vaterite-type TbBO3 (space group C2/c) by HSE06 (remark: 4f levels left out) => computed band gap 7.15 eV
Sr2CoRhO6 (space group C2/m) by HSE06 => computed band gap 0.00 eV
Cr2Ru (space group Fd-3m), pressurized to 1.5 GPa by LDA => computed band gap 0.00 eV
Tl2SnHg2Te4 (space group C2/m) by mBJ => computed band gap 0.48 eV
MgCd2BeSSe3 (space group Pm) by HSE06 => computed band gap 2.10 eV
CsBaPO4 (space group P2_1/m) by HSE06 => computed band gap 6.21 eV
FrV(SO4)2 (space group P-3) by HSE06 => computed band gap 3.22 eV
ordered Mg0.5Hg0.5Se (space group I-42d) by HSE06 => computed band gap 1.69 eV
B6NP4As (space group P3m1), at 5 GPa by GFN1-xTB (tight binding) (remark: doubtful: the gap is so narrow that the bands may be crossed or inverted) => computed band gap 0.10 eV
CuGaOS (space group P2_1/c) by HSE06 => computed band gap 1.34 eV
TlInAs2O7 (space group P-1) by HSE06 => computed band gap 4.72 eV
As2Te3 (space group P-3m1) by HSE06 => computed band gap 0.51 eV; vs measured: As2Te3 (amorphous): optical gap 0.83 eV (300 K, liquid quenched)
T2-MgAl2C2 (space group P-3m1) by HSE06 => computed band gap 2.50 eV
Sc3FeAu2 (space group P4/mmm) by r2SCAN => computed band gap 0.00 eV
CmH2I (space group R-3m) by HSE06 => computed band gap 2.51 eV
Ba3NiTa2O9 (space group P-3m1) by HSE06 => computed band gap 4.94 eV
Nb2W8Mo (space group C2/m) by r2SCAN => computed band gap 0.00 eV
KCOF3 (space group P21/c) by HSE06 => computed band gap 8.63 eV
Zn2Mn3O8 (space group P63mc) by r2SCAN => computed band gap 1.68 eV
Gd3CuO6 (space group P-1) by HSE06 => computed band gap 2.25 eV
Tl3Ce3ZrSe8 (space group R-3m) by r2SCAN+rVV10 => computed band gap 0.51 eV
C34H28N6O2 (space group P-1) by HSE06 => computed band gap 3.92 eV
InAlS3 (space group R3c), -4.5% uniaxial strain along [0001] by HSE06 => computed band gap 2.67 eV
TlMg2OsO6 (space group P1) by HSE06 => computed band gap 2.01 eV